r²SCAN+rVV10 predicts that monolayer GeS in contact with ZrC(100) (remark: the sheet didn't stay whole) has a work of adhesion W_adh for rigid separation of 0.921 J/m^2, an interfacial spacing of 2.792 Å, a WF of the contact of 3.990 eV and a change in E_vac after adding the 2D layer of 0.512 eV.
r²SCAN+rVV10 gives monolayer MoS2 in contact with WSi2(110) (remark: the sheet didn't stay whole) a work of adhesion W_adh for rigid separation of 1.031 J/m^2, an interfacial spacing of 2.526 Å and a WF of the contact of 4.261 eV.
r²SCAN+rVV10 gives monolayer ZrS3 on Mo(111) (remark: the sheet didn't stay whole) a work of adhesion W_adh for rigid separation of 5.253 J/m^2, an interfacial spacing of 1.471 Å, a WF of the contact of 4.078 eV and a change in E_vac after adding the 2D layer of 0.616 eV.
r²SCAN+rVV10 predicts that monolayer α-In2Se3 (octahedral In down) in contact with PtTe2 has a work of adhesion W_adh for rigid separation of 0.371 J/m^2, an interfacial spacing of 2.982 Å, a WF of the contact of 4.351 eV and a change in E_vac after adding the 2D layer of -0.562 eV.
r²SCAN+rVV10 gives monolayer ZrS3 in contact with Zr(10-10) (remark: the sheet didn't stay whole) a work of adhesion W_adh for rigid separation of 7.34 J/m^2, an interfacial spacing of 1.29 Å, a WF of the contact of 3.65 eV and a change in E_vac after adding the 2D layer of 0.911 eV.
r²SCAN+rVV10 predicts that monolayer PtSe2 on Sc(0001) (remark: the sheet didn't stay whole) has a work of adhesion W_adh for rigid separation of 3.705 J/m^2, an interfacial spacing of 1.961 Å, a WF of the contact of 3.652 eV and a change in E_vac after adding the 2D layer of 1.436 eV.
r²SCAN+rVV10 predicts that monolayer WSSe (Se side down) in contact with Ir(110) has a work of adhesion W_adh for rigid separation of 1.697 J/m^2, an interfacial spacing of 2.318 Å and a WF of the contact of 4.847 eV.
r²SCAN+rVV10 gives monolayer MoSSe (S side down) in contact with Ag(100) a work of adhesion W_adh for rigid separation of 0.801 J/m^2, an interfacial spacing of 2.572 Å and a WF of the contact of 4.361 eV.